Simulation summary

Task: estimate the AM05 result for the (100) surface of BaCuPS4 (space group I-4) (10.1 Å film).
Answer: surface electron affinity 2.52 eV

Task: estimate the r²SCAN+rVV10 result for the (001) surface of CeKS₄Si (space group P2₁/m, no. 11) (K termination above S, from the bulk band edges).
Answer: surface electron affinity 2.21 eV

Q: What does DFT-r2SCAN give for the (100) surface of MgP₂ (space group P4₃2₁2, no. 96) (2 P termination above Mg, from the bulk band edges)?
A: The surface electron affinity is 3.83 eV.

Q: What does DFT-r2SCAN give for the (021) surface of Al₇BN₈ (space group Cm, no. 8) (Al₃BN₄ termination above Al₄N₃, from the bulk band edges)?
A: The surface electron affinity is 2.52 eV.

Q: What does DFT-HSE06 give for the (101) surface of PSY (space group Pnma, no. 62) (Y termination above Y and S, from the bulk band edges)?
A: The surface electron affinity is 3.38 eV.

Q: What does DFT-HSE06 give for the (010) surface of LaMg₂N₄Nb (space group Pmn2₁, no. 31) (Mg₂N₂ termination above N, from the bulk band edges)?
A: The surface electron affinity is 1.83 eV.

Task: estimate the DFT-r2SCAN result for nitrogen substituting for oxygen (N_O) in a sheet of Cl₄MoOTl (1/4 substitution).
Answer: electron affinity 6.12 eV

Task: estimate the DFT-r2SCAN result for the (100) surface of As₂K₃LaO₈ (space group P2₁, no. 4) (K termination above O, from the bulk band edges).
Answer: surface electron affinity 0.46 eV

Task: estimate the HSE12s result for a 2D sheet of MoO₆W (remark: doubtful).
Answer: electron affinity 6.69 eV

Task: estimate the DFT-r2SCAN result for the (001) surface of O₆SrTi₂Zn (space group C2/c, no. 15) (a half-occupied layer of O termination above a half-occupied layer of O, Ti, O, SrZn, O, Ti, 2 O, 2 O and Ti, from the bulk band edges).
Answer: surface electron affinity 2.65 eV

Q: What does DFT-HSE06 give for the (100) surface of dicalcium ruthenate (space group Pbca, no. 61) (O termination above O and Ca₂Ru, from the bulk band edges)?
A: The surface electron affinity is 2.99 eV.

Task: estimate the r²SCAN+rVV10 result for the (101) surface of KSn(C2O4)F (space group P21/c) (ending in 2 O (out of 3 O) over SnC, C, O (out of 3 O) and OF, from the bulk band edges).
Answer: surface electron affinity 3.27 eV

Q: What does DFT-r2SCAN give for the (112) surface of GeHf₃O₈ (space group I4̄2m, no. 121) (2 O termination above O, from the bulk band edges)?
A: The surface electron affinity is 2.62 eV.

Q: What does SCAN+rVV10 give for the (010) surface of IrAsTe (space group P21/c) (12.3 Å film)?
A: The surface electron affinity is 4.81 eV.

Q: What does DFT-r2SCAN give for the (110) surface of LiB13C2 (space group Imma) (ending in B over C, from the bulk band edges)?
A: The surface electron affinity is 2.95 eV.

Q: What does DFT-HSE06 give for the (101̄) surface of Al₂As₄Ca₃ (space group C2/c, no. 15) (Al termination above CaAs, from the bulk band edges)?
A: The surface electron affinity is 2.44 eV.